crystal, space group, system, functional, remark, result
Mo2VReTe8, Imm2, under biaxial strain of -2% in the (010) plane, rev-vdW-DF2, -, volume 24 Å³/atom
Ti6C3N, C2, on the lattice of Zr6C3N, r2SCAN meta-GGA, -, mean distance to the nearest neighbour 2.157 Å; mean distance from the Ti site to its 4 nearest neighbours 2.277 Å
HfTaAl6 (001) surface, P4/mmm, -, DFT (PBEsol), -, surface energy 2.1 J/m2
La4PtCu3, Pmm2, -, r2SCAN meta-GGA, -, states at the Fermi level per eV per atom of its element (La 5d) 1.14; states at the Fermi level per eV per atom of its element (La 4f) 0.11; states at the Fermi level per eV per atom of its element (Pt 5d) 0.15; states at the Fermi level per eV per atom of its element (Cu 3d) 0.075
MgTi2S4, C2/m, -, r2SCAN+SOC, -, "orbital moments (spins along b, Ti) -0.014 μB"
α-P3N5, C2/c, -, r2SCAN meta-GGA, -, Frohlich coupling (hole) 1.8; Frohlich coupling (electron) 2.0
ordered In1.5Ga0.5O3, R3, -, DFT (PBEsol), -, lowest optical phonon at the zone centre (negative if imaginary) 125.8 cm⁻¹; mean electronic relative permittivity 5.019; long-wavelength refractive index (mean over directions) 2.240; birefringence (extraordinary less ordinary index) -0.056
amorphous Si27Te73, -, -, r2SCAN+rVV10, a learned potential made the glass, density 4.573 g/cm³; Young's modulus 15.641 GPa; mean coordination 2.577; mean bond length 2.579 Å; formation energy 0.032 eV/atom